| Crystal | Space group | Method | Refractive index at 589 nm (along a) | Refractive index at 589 nm (along b) | Refractive index at 589 nm (along c) |
|---|---|---|---|---|---|
| SbSBr | Pnma | r²SCAN+rVV10 shifted to the HSE06 gap | 2.82 | 3.40 | 3.20 |